DFT results

[r2SCAN] Au3TlGe (Amm2, no. 38): total spin moment = 0.00 μB/formula unit
[r2SCAN] CuNbO3 (C2/m, no. 12): net magnetic moment = 0.00 μB/formula unit
[r2SCAN] Zn3MnS4 (P3m1, no. 156): total spin moment = 0.00 μB/formula unit
[PBEsol] CrNiAuPd (Pmmm, no. 47) (remark: another spin order may be lower): total magnetic moment = 3.16 μB/formula unit
[r2SCAN] NbV6Mo2 (C2/m): net moment per formula unit = 1.45 μB
[PW91] GdLiAl3 (I4mm) (remark: another spin order may be lower): magnetic moment per formula unit = 7.05 μB
[HSE03] Fe2NiB2 (P2/m, no. 10) (remark: another spin order may be lower): total magnetic moment = 6.21 μB per formula unit
[revPBE] Ca2TiMnO6 (P4/mmm, no. 123) (remark: not the ground state): net magnetic moment = 3.0 μB/formula unit
[r2SCAN] BaAg2SiS4 (I222): total magnetic moment = 0.00 μB per formula unit
[r²SCAN+rVV10] Sr3LuBi3 (P2_13, no. 198): magnetic moment = 0.00 μB per formula unit
[TPSS] MnCu3 (Cmmm, no. 65) (remark: not the ground state): magnetic moment = 3.63 μB/formula unit
[r²SCAN+U] Tl3ZnMn2F9 (P-3m1, no. 164): total magnetic moment per formula unit = 0.00 μB
[OFR2] MnGaGe (Fmmm, no. 69) (remark: doubtful: the result may owe much to the strain of another method's geometry; another spin order may be lower): total magnetic moment per formula unit = 2.31 μ_B
[r²SCAN+U] Ra2LuPuO6 (Fm-3m): magnetic moment = 0.00 μB per formula unit
[r²SCAN+rVV10] LuBiO4 (P4/nbm, no. 125): total magnetic moment = 0.00 μB per formula unit
[PBEsol] BaCdAu2(CN)6 (P1, no. 1): total magnetic moment = 0.00 μB/formula unit
[r2SCAN] W2CoP2 (P-4m2, no. 115): total magnetic moment per formula unit = 0.00 μB
[r2SCAN] TeSe3O9 (Cc, no. 9): magnetic moment = 0.00 μB/formula unit
[PBEsol] MgIrRuMnC (Pmmm) (remark: not the ground state): total spin moment = 2.63 μB per formula unit
[vdW-DF-cx] FePd3Ni4 (I4/mmm, no. 139) (remark: another spin order may be lower): total spin moment = 6.47 μB per formula unit
[LDA] Pb2TiVS6 (Pmm2, no. 25) (remark: another spin order may be lower): magnetic moment = 0.90 μB per formula unit
[r2SCAN] VRhAs (Pnma, no. 62): total spin moment = 0.00 μB/formula unit
[r2SCAN] MnCoAs (P6_3/mmc, no. 194): magnetic moment = 4.8 μB/formula unit
[r²SCAN+rVV10] CsLiWBr6 (Pmmm, no. 47): net moment = 0.00 μB/formula unit